First-principles data

Formula & Theory & Average surface energy of the equilibrium crystal shape [J/m2] & Relative area of the most exposed facet family in the Wulff construction [%] & Degree of flatness of the equilibrium particle shape & Elongation of the equilibrium crystal shape & Equilibrium crystal shape (ECS) sphericity Ψ & E_f of a 5 nm nanoparticle [eV/atom] \\
\hline
zinc-blende magnesium sulfide & r2SCAN+rVV10 & 0.77 & 100 & 1 & 1 & 0.91 & -1.497 \\